First-principles data

NiCoTe2 (space group P-3m1) / r2SCAN meta-GGA / volume of the conventional unit cell 74.44 Å³ / number of atoms in the cell 4